monoclinic Ni5PdTe12 [C2/m]; r²SCAN+rVV10; worst-axis resistivity scaling figure of merit ρ0 × λ 27.4 ×10⁻¹⁶ Ω m²
orthorhombic Gd2YCuAl3Si2 [Amm2]; DFT (r2SCAN); worst-axis resistivity scaling figure of merit ρ0 × λ 31.8 ×10⁻¹⁶ Ω m²
V2CoB2 [P4/mbm]; DFT (r2SCAN); worst-axis resistivity scaling figure of merit ρ0 × λ 17.7 ×10⁻¹⁶ Ω m²; spin polarization of the current 14 %
tetragonal YPtZnAl2 [I4mm]; DFT (r2SCAN); worst-axis resistivity scaling figure of merit ρ0 × λ 15.7 ×10⁻¹⁶ Ω m²
hexagonal La3IrPt2Sn3 [P-62m]; DFT (r2SCAN); worst-axis resistivity scaling figure of merit ρ0 × λ 42.0 ×10⁻¹⁶ Ω m²
tetragonal Ni2PdGa3 [P4/mmm]; DFT (r2SCAN); worst-axis resistivity scaling figure of merit ρ0 × λ 9.82 ×10⁻¹⁶ Ω m²
MgIrSn [Pnma]; DFT (r2SCAN); worst-axis resistivity scaling figure of merit ρ0 × λ 41.8 ×10⁻¹⁶ Ω m²
orthorhombic YAuAl2 [Cmcm]; DFT (r2SCAN); worst-axis resistivity scaling figure of merit ρ0 × λ 29.5 ×10⁻¹⁶ Ω m²
Sc4MgZn3 [P4/mmm]; DFT (r2SCAN); worst-axis resistivity scaling figure of merit ρ0 × λ 25.4 ×10⁻¹⁶ Ω m²
orthorhombic SrRhGa4 [Cmcm]; DFT (r2SCAN); worst-axis resistivity scaling figure of merit ρ0 × λ 21.8 ×10⁻¹⁶ Ω m²
tetragonal Au8Sb [I4/mmm]; DFT (r2SCAN); worst-axis resistivity scaling figure of merit ρ0 × λ 15.3 ×10⁻¹⁶ Ω m²
orthorhombic CrRh6In5 [Cmmm]; DFT (r2SCAN); worst-axis resistivity scaling figure of merit ρ0 × λ 31.8 ×10⁻¹⁶ Ω m²